First-principles data

1. SrNiP$_2$O$_7$ [P2$_1$/c]: r2SCAN+U F$_{vib}$ including zero-point energy at 50 K 89 meV/atom, F$_{vib}$ including zero-point energy at 100 K 88 meV/atom, F$_{vib}$ including zero-point energy at 200 K 79 meV/atom, F$_{vib}$ including zero-point energy at 298 K 65 meV/atom, F$_{vib}$ including zero-point energy at 600 K -12 meV/atom, F$_{vib}$ including zero-point energy at 1000 K -166 meV/atom
2. HgAs$_2$ [P$\bar{3}$m1]: r2SCAN+rVV10 F$_{vib}$ including zero-point energy at 50 K 17 meV/atom, F$_{vib}$ including zero-point energy at 100 K 5 meV/atom, F$_{vib}$ including zero-point energy at 200 K -33 meV/atom, F$_{vib}$ including zero-point energy at 298 K -83 meV/atom, F$_{vib}$ including zero-point energy at 600 K -277 meV/atom, F$_{vib}$ including zero-point energy at 1000 K -595 meV/atom
3. SrFeAlO$_4$ [I$\bar{4}$]: r2SCAN+U F$_{vib}$ including zero-point energy at 50 K 69 meV/atom, F$_{vib}$ including zero-point energy at 100 K 66 meV/atom, F$_{vib}$ including zero-point energy at 200 K 55 meV/atom, F$_{vib}$ including zero-point energy at 298 K 36 meV/atom, F$_{vib}$ including zero-point energy at 600 K -57 meV/atom, F$_{vib}$ including zero-point energy at 1000 K -235 meV/atom
4. In2O(PO4) [P-1]: DFT-r2SCAN F$_{vib}$ including zero-point energy at 50 K 79 meV/atom, F$_{vib}$ including zero-point energy at 100 K 77 meV/atom, F$_{vib}$ including zero-point energy at 200 K 68 meV/atom, F$_{vib}$ including zero-point energy at 298 K 52 meV/atom, F$_{vib}$ including zero-point energy at 600 K -32 meV/atom, F$_{vib}$ including zero-point energy at 1000 K -196 meV/atom